| crystal | space group | system | theory | lowest optical phonon at the zone centre (negative if imaginary) [cm⁻¹] |
|---|---|---|---|---|
| Ga2AlPSb2 | P3m1 | -1% biaxial strain in the (10-10) plane | PET-OMat-S (machine-learned potential) | 40.35 |
| Cd3HgZn2Te6 | P3m1 | - | DFT (r2SCAN) | 17.10 |